DFT results

When a small electron polaron in Ga₅La₃O₁₄Sn (space group P321) is calculated with r2SCAN (remark: By its imaginary polar vibration the perfect crystal would distort at 0 K, and these numbers are for the undistorted form), the trapping energy is 0.01 eV, the level position below the CBM is 1.36 eV and the energy cost of the lattice distortion is 1.35 eV. When a hole trapped by its own lattice distortion in magnesium metaphosphate (MgP₂O₆) (space group C2/c) is calculated with r2SCAN, the trapping energy is 1.04 eV, the height of the level above the top of the valence band is 2.54 eV, the energy cost of the lattice distortion is 1.50 eV and the hopping activation energy Ea is 0.23 eV. When a hole trapped by its own lattice distortion in GeMgSr (space group Pnma) is calculated with r2SCAN (remark: no self-trapped carrier was found), the trapping energy is 0.00 eV. We ran r²SCAN+rVV10 on a small electron polaron in HfS₃Sn (space group Pnma) (remark: no self-trapped carrier was found) and found that its trapping energy is 0.00 eV. We ran r2SCAN on a small electron polaron in GaPS₃Se (space group P1) and found that its trapping energy is 0.23 eV, its level position below the CBM is 1.35 eV and its energy cost of the lattice distortion is 1.12 eV. When a hole trapped by its own lattice distortion in Ba₂Se₄Si (space group P2₁/m) is calculated with r²SCAN+rVV10, the trapping energy is 0.23 eV. We ran r2SCAN on a self-trapped hole in InPS4 (space group I-4) and found that its trapping energy is 0.07 eV, its height of the level above the top of the valence band is 0.85 eV and its energy cost of the lattice distortion is 0.78 eV. We ran r2SCAN on a self-trapped electron in Hf3ZrO8 (space group P1) and found that its trapping energy is 0.44 eV, its level position below the CBM is 1.35 eV and its energy cost of the lattice distortion is 0.91 eV. We ran r2SCAN on a small electron polaron in Al₃NO₃ (space group R3̄m) (remark: no self-trapped carrier was found) and found that its trapping energy is 0.00 eV. When a self-trapped electron in In3AlP4 (space group P-43m) is calculated with r2SCAN (remark: no self-trapped carrier was found), the trapping energy is 0.00 eV. We ran r2SCAN on a small electron polaron in Cu₁₀S₁₃Te₄ (space group Cm) (remark: no self-trapped carrier was found) and found that its trapping energy is 0.00 eV. We ran r²SCAN+rVV10 on a small electron polaron in BiMgSbSr₂ (space group Cmc2₁) (remark: no self-trapped carrier was found) and found that its trapping energy is 0.00 eV.